Calculated properties

DFT-r2SCAN predicts that F₁₀Sr₂Zn₃ [C2/m] has a volume of the unit cell of 756.0 Å³, a number of formula units Z of 4 and a volume per atom of 12.60 Å³.
r2SCAN+rVV10 gives KPu₄S₈ [C2/m] a volume of the unit cell (Z = 2) of 839.5 Å³ and a volume per atom of 32.29 Å³.
rev-vdW-DF2 predicts that Sr2IrI2 [P-3m1] has a volume of the unit cell (Z = 1) of 186.2 Å³.
DFT-r2SCAN gives Ba4Ga3Ge [Pmm2] a volume of the unit cell of 281.4 Å³ and a number of formula units Z of 1.
DFT-PBEsol gives Ga₃P₃S₃Tl₂ [Pm] a volume of the unit cell of 256.1 Å³, a number of formula units Z of 1 and a volume per atom of 23.28 Å³.
SevenNet-l3i5 (machine-learned potential) gives Ag₂O [Imma] a volume of the unit cell of 208.0 Å³ and a number of atoms in the cell of 12.
MACE-MPA-0 (machine-learned potential) predicts that BHfPt₃ [Pm3̄m] has a volume of the unit cell (5 atoms) of 77.92 Å³.
DFT-HSE06 gives CGe₃PbSi₃ [Pmm2] a volume of the unit cell of 162.0 Å³, a number of atoms in the cell of 8 and a volume per atom of 20.25 Å³.
rigid-ion Morse (force field) gives cubic AlNdO₃ a volume of the unit cell of 54.81 Å³, a number of atoms in the cell of 5 and a volume per atom of 10.96 Å³.
r2SCAN+rVV10 predicts that CrHf₂Mn₂N₅ [R3m] has a volume of the unit cell (hexagonal axes, Z = 3) of 343.8 Å³.
DFT-r2SCAN predicts that AgBaSn₆ [P4/mmm] has a volume of the unit cell of 243.7 Å³ and a number of formula units Z of 1.
HSE12 gives Ag₄MgTi [Cmmm] a volume of the unit cell (12 atoms) of 206.8 Å³.
DFT-PBE predicts that Ga5P2NAs2 [Pm] has a volume of the unit cell (Z = 2) of 399.1 Å³.
DFT-r2SCAN predicts that Cu₂Se₂SnTe [Imm2] has a volume of the unit cell of 299.5 Å³ and a number of formula units Z of 2.
DFT-HSE06 gives Ir₂Nb [C2/m] a volume of the unit cell (12 atoms) of 181.6 Å³ and a volume per atom of 15.13 Å³.
PBE+D3 predicts that CdO [Fm-3m] has a volume of the unit cell of 108.1 Å³ and a number of formula units Z of 4.
MACE-MPA-0 (machine-learned potential) gives BIr [P6₃/mmc] a volume of the unit cell (4 atoms) of 42.71 Å³ and a volume per atom of 10.68 Å³.
DFT-r2SCAN gives WAs2 [Cmc21] a volume of the unit cell of 205.5 Å³, a number of formula units Z of 4 and a volume per atom of 17.13 Å³.
DFT-PBEsol predicts that TaAs2 [I4/mmm] has a volume of the unit cell (Z = 2) of 97.77 Å³.
SevenNet-0 (machine-learned potential) gives NaCl-type BaO a volume of the unit cell (8 atoms) of 176.2 Å³ and a volume per atom of 22.03 Å³.
r2SCAN+rVV10 predicts that HfPtSe4 [P-3m1] has a volume of the unit cell of 141.4 Å³ and a number of atoms in the cell of 6.
DFT-r2SCAN gives Cr₂GdGeSi [I4mm] a volume of the unit cell of 177.4 Å³ and a number of atoms in the cell of 10.
DFT-PBE predicts that Na2Te [Fm-3m] has a volume of the unit cell of 400.8 Å³ and a number of atoms in the cell of 12.
r2SCAN+D3(BJ) predicts that Na₂O₆SSi [R3] has a volume of the unit cell (hexagonal axes) of 287.8 Å³, a number of atoms in the cell of 30 and a volume per atom of 9.593 Å³.
r2SCAN+rVV10 predicts that antimonselite (Sb₂Se₃) has a volume of the unit cell of 556.2 Å³ and a number of formula units Z of 4.
HSE03 gives Al₃CoNi₂ [P3m1] a volume of the unit cell of 78.20 Å³ and a number of formula units Z of 1.
DFT-PBEsol predicts that inverse perovskite InNTi₃ has a volume of the unit cell (Z = 1) of 71.45 Å³.
r2SCAN+rVV10 gives AuO₂ [Fmmm] a volume of the unit cell of 187.5 Å³, a number of formula units Z of 4 and a volume per atom of 15.63 Å³.
DFT-PBEsol predicts that C₂O₆SrZn [R3̄] has a volume of the unit cell (hexagonal axes) of 344.4 Å³, a number of atoms in the cell of 30 and a volume per atom of 11.48 Å³.
rev-vdW-DF2 gives rhombohedral CrCl3 [R-3] a volume of the unit cell (hexagonal axes) of 523.9 Å³ and a number of atoms in the cell of 24.
r2SCAN+U gives CoF₆InRb [C2/c] a volume of the unit cell of 622.4 Å³ and a number of formula units Z of 4.
DFT-HSE06 gives AgAlCuPt [Pmmm] a volume of the unit cell (4 atoms) of 58.30 Å³ and a volume per atom of 14.57 Å³.